Computed values

[r2SCAN+U] SrCu10O6 (Aea2): net moment = 0.00 μB/formula unit
[DFT (PBEsol)] MnCo2In3 (P4/mmm) (remark: another spin order may be lower): net moment = 2.54 μB/formula unit
[r2SCAN+U] Rb2UF6 (Immm): net moment = 2.00 μB/formula unit
[DFT (r2SCAN)] CoTe (P63/mmc): net moment = 0.00 μB/formula unit
[MS1] Mo3VSe3Te5 (P3m1) (remark: another spin order may be lower): net moment = 1.00 μB/formula unit
[r2SCAN+rVV10] TlYTe2 (R-3m): net moment = 0.00 μB/formula unit
[DFT (r2SCAN)] Hf2CrRh (P4/mmm): net moment = 1.09 μB/formula unit
[r2SCAN+U] La4MgMo2O12 (P-1): net moment = 0.00 μB/formula unit
[DFT (r2SCAN)] CoGaF5 (Cmcm): net moment = 0.00 μB/formula unit
[DFT (PBE)] Cs12S5F2 (Cmmm): net moment = 0.00 μB/formula unit
[DFT (r2SCAN)] alpha-Sr2CrO4 (I4/mmm) (remark: other calculations of this phase find no net moment): net moment = 2.00 μB/formula unit
[DFT (PBE)] ZrIr (Pm-3m): net moment = 0.00 μB/formula unit
[DFT (r2SCAN)] Ta2N (Pnnm): net moment = 0.00 μB/formula unit
[DFT (r2SCAN)] TiRh7 (Fm-3m): net moment = 0.00 μB/formula unit
[DFT (r2SCAN)] LaInO3 (P63cm): net moment = 0.00 μB/formula unit
[AM05+U] RbFeO6I (P312): net moment = 4.00 μB/formula unit
[DFT (r2SCAN)] CaGa2 (P63/mmc): net moment = 0.00 μB/formula unit
[r2SCAN+U+rVV10] CoCrF7 (I-4): net moment = 0.00 μB/formula unit
[r2SCAN+rVV10] CsAu3Sn (Pm-3m): net moment = 0.00 μB/formula unit
[DFT (r2SCAN)] Na2Ni3O6 (C2/m): net moment = 0.00 μB/formula unit
[r2SCAN+U] Ca8La8Co7PdNb8O48 (P1): net moment = 3.00 μB/formula unit
[DFT (r2SCAN)] LaCoZn2 (R3m): net moment = 0.00 μB/formula unit
[DFT (r2SCAN)] Ho2Mn2Co15 (R-3m) (remark: 4f moments left out): net moment = 31.36 μB/formula unit
[DFT (r2SCAN)] Mn3Pd12Ga (P4/mmm): net moment = 14.79 μB/formula unit
[HSE06+D3] PbMg2I6 (P-3m1): net moment = 0.00 μB/formula unit
[r2SCAN+U+rVV10] orthorhombic CaMoO3: net moment = 0.00 μB/formula unit
[DFT (PBEsol)] AgCd2FeO4 (P2/m) (remark: another spin order may be lower): net moment = 4.22 μB/formula unit
[r2SCAN+rVV10] SrSc2Po4 (P2/c): net moment = 0.00 μB/formula unit
[DFT (PBEsol)] Sr2FeTeO6 (I4/m) (remark: another spin order may be lower): net moment = 4.13 μB/formula unit
[DFT (PBE)] MoOs2Ir (Cmcm): net moment = 0.00 μB/formula unit
[r2SCANh] V2SiO5 (I41/amd): net moment = 0.00 μB/formula unit
[DFT (r2SCAN)] Au2Al (Pnnm): net moment = 0.00 μB/formula unit